DFT results

In2SiTe (I-42d), temperature: 600, bands: hse06, carriers: holes, doping: 19
functional: r²SCAN's bands fitted to HSE06's (with spin-orbit coupling)
HSE06+SOC band gap of the bands used: 0.91 eV

lead tin sulfide PbSnS2 (P21/m), temperature: 600, bands: hse06, carriers: electrons, doping: 19
functional: r²SCAN's bands fitted to HSE06's (with spin-orbit coupling)
HSE06+SOC band gap of the bands used: 1.29 eV